According to r2SCAN+D3(BJ)+SOC, TeO3 in Pnnm has a unit cell volume of 187.0 Å³ and a number of atoms in the cell of 16.
According to r2SCAN+U, Fe3CrO6 in R3 has a unit cell volume (hexagonal axes) of 300.9 Å³ and a number of atoms in the cell of 30.
According to MACE-MPA-0 (machine-learned potential), ZrNb3C2N2 in Pm has a unit cell volume (8 atoms) of 93.53 Å³.
According to PET-OMAD-S (machine-learned potential), AgTeSe2 in I4/mmm has a unit cell volume of 181.8 Å³, a number of atoms in the cell of 8 and a volume per atom of 22.72 Å³.
At the PBEsol+SOC level, HfAgZn2 in Fm-3m shows a unit cell volume of 255.7 Å³ and a number of atoms in the cell of 16.
According to PBEsol, NbNi2Si3 in R3m has a unit cell volume (hexagonal axes) of 250.8 Å³, a number of atoms in the cell of 18 and a volume per atom of 13.93 Å³.
At the PET-OMat-S (machine-learned potential) level, Cd2STe in P3m1 shows a unit cell volume (12 atoms) of 372.2 Å³.
At the r2SCAN+rVV10 level, Hf4CN in I4_1md shows a unit cell volume of 376.8 Å³, a number of formula units Z of 4 and a volume per atom of 15.70 Å³.
According to PET-OMat-S (machine-learned potential), GeSi2O6 in C2 has a unit cell volume (18 atoms) of 245.6 Å³.
At the SevenNet-l3i5 (machine-learned potential) level, Ru11Ir in Pmm2 shows a unit cell volume (Z = 1) of 167.9 Å³.
According to rev-vdW-DF2, As2SeS2 in C2 has a unit cell volume (Z = 4) of 482.6 Å³.
According to r2SCAN, rock-salt CdSe has a unit cell volume of 184.3 Å³ and a number of formula units Z of 4.
According to PBEsol, TiIrAl2 in I-4m2 has a unit cell volume (Z = 2) of 116.2 Å³.
At the r2SCAN+SOC level, IrAg5 in Cmmm shows a unit cell volume of 199.7 Å³, a number of formula units Z of 2 and a volume per atom of 16.64 Å³.
At the r2SCAN level, Hf6NiAl2 in P-62m shows a unit cell volume of 174.5 Å³, a number of atoms in the cell of 9 and a volume per atom of 19.39 Å³.
According to PBEsol, ZnH2 in Pbcn has a unit cell volume of 99.34 Å³, a number of formula units Z of 4 and a volume per atom of 8.278 Å³.
According to PBEsol, K3Ba6Bi2SbO3 in C2/m has a unit cell volume (Z = 2) of 903.9 Å³.
At the r2SCAN level, YCu3Ga2Rh2O12 in Pn-3 shows a unit cell volume (Z = 2) of 394.8 Å³ and a volume per atom of 9.870 Å³.
At the r2SCAN+D3(BJ) level, In4GaPSb4 in Cm shows a unit cell volume of 626.6 Å³ and a number of formula units Z of 2.
According to HSE06, LaNb7O12 in P2_1/c has a unit cell volume (80 atoms) of 987.2 Å³ and a volume per atom of 12.34 Å³.
At the PET-OMAD-S (machine-learned potential) level, Li2PtCd in F-43m shows a unit cell volume (16 atoms) of 249.3 Å³.
At the r2SCAN level, Mn4GeSi in P4mm shows a unit cell volume of 85.32 Å³ and a number of formula units Z of 1.
At the PBE level, Sn4S7O in P1 shows a unit cell volume (12 atoms) of 259.9 Å³ and a volume per atom of 21.66 Å³.
According to r2SCAN, Nb2VZn in P4/mmm has a unit cell volume of 63.35 Å³ and a number of atoms in the cell of 4.
According to PBE, matlockite (PbFCl) has a unit cell volume (Z = 2) of 124.5 Å³.
According to PBEsol, Ag2CuIn2 in C2/m has a unit cell volume (Z = 2) of 177.3 Å³ and a volume per atom of 17.73 Å³.
At the r2SCAN+rVV10 level, InSi2P in Pca2_1 shows a unit cell volume of 359.2 Å³ and a number of atoms in the cell of 16.
According to LDA, orthorhombic tridymite (SiO2) in C2221 has a unit cell volume (24 atoms) of 309.1 Å³.
According to HSE06, AgGaSe2 in P3m1 has a unit cell volume (Z = 1) of 87.87 Å³.
At the r2SCAN+rVV10 level, AlPSe3 in R-3 shows a unit cell volume (hexagonal axes) of 672.9 Å³ and a number of atoms in the cell of 30.
According to r2SCAN+U, perovskite YFeO3 has a unit cell volume (Z = 4) of 225.8 Å³.
At the HSE06 level, ScSiTe3 in R-3 shows a unit cell volume (hexagonal axes, 30 atoms) of 995.4 Å³ and a volume per atom of 33.18 Å³.